Task: estimate the r2SCAN result for Bi1 Ni2 Sn1 (space group Pmmn, orthorhombic).
Answer: average Bader volume of Ni 13.9 Å^3, average Bader volume of Sn 20.4 Å^3 and average Bader volume of Bi 23.9 Å^3

Task: estimate the r2SCAN result for Au11 Pd1 Sr1 (space group C2/m, monoclinic).
Answer: average Bader volume of Sr 18.0 Å^3, average Bader volume of Pd 15.9 Å^3 and average Bader volume of Au 19.6 Å^3

Q: What does r2SCAN give for Co1 P1 Zr2 (space group P2_1/m, monoclinic)?
A: The average Bader volume of Zr is 14.5 Å^3, the average Bader volume of Co is 17.6 Å^3 and the average Bader volume of P is 20.2 Å^3.

Task: estimate the r2SCAN result for La2Sc3Ge4 (space group P21/c).
Answer: average Bader volume of La 23.2 Å^3, average Bader volume of Sc 12.6 Å^3 and average Bader volume of Ge 30.6 Å^3